Q: What does r2SCAN give for Ge(Ru) in rhombohedral Ba2LaO6Ru (R-3) (substitution level 1/4) (remark: not the ground state)?
A: The cell parameter a is 6.058 Å, the lattice parameter c is 14.68 Å, the average distance from the dopant site to its 6 nearest neighbors is 1.933 Å and the ΔV_atom/V_atom is -0.914 %.

Task: estimate the r²SCAN + SOC result for p-type transport in orthorhombic BaO3Zn2 (Immm).
Answer: S (600 K, doping 1e+18 cm⁻³) 701 μV/K, S (600 K, doping 1e+19 cm⁻³) 503 μV/K, S (600 K, doping 1e+20 cm⁻³) 306 μV/K and S (600 K, doping 1e+21 cm⁻³) 119 μV/K

Q: What does HSE06 give for N(Se) in cristobalite-like GeSe2 (I-42d) (remark: further charges may be stable)?
A: The 0–0 transition energy for electron capture starting from charge state 0 is 1.84 eV, the dFC (electron capture, initial charge state 0) is 0.54 eV, the ⟨ħω⟩ (e⁻ capture, initial q = 0) is 36 meV, the lower-bound Huang-Rhys factor for capture of an electron by the defect with charge 0 is 15.0, the classical barrier for electron capture by multiphonon emission at a center of charge 0 is 0.78 eV and the emission peak energy for radiative electron capture in charge state 0 is 1.30 eV.

Q: What does r²SCAN+rVV10 give for triclinic C14H11EuN2O11 (P-1)?
A: The E_form is -0.77 eV atom⁻¹.

Task: estimate the r2SCAN result for orthorhombic Cr14VW (Cmmm).
Answer: Cr–Cr nearest-neighbor distance 2.55 Å, shortest V–Cr bond length 2.57 Å and shortest W–Cr bond length 2.57 Å

Q: What does SevenNet-l3i5+D3(BJ) (machine-learned potential) give for Sr substituting for La (7-fold site) in La2SiO5 (P21/c) (1 in 8)?
A: The substitutional energy is 3.20 eV.

Q: What does r²SCAN and r²SCAN+rVV10 give for orthorhombic AsS6Sb3 (Pmc21) (remark: signs depend on the cell's orientation)?
A: The EO coefficient r51 is -35.4 pm/V, the EO coefficient r42 is 6.27 pm/V, the EO coefficient r23 is 1.04 pm/V, the EO coefficient r33 is 0.93 pm/V and the EO coefficient r13 is -0.32 pm/V.

Task: estimate the r²SCAN+D3(BJ) result for a two-dimensional crystal of monoclinic ReS6TaW (Cm) (layer count 1).
Answer: cleaving energy 0.45 J m⁻²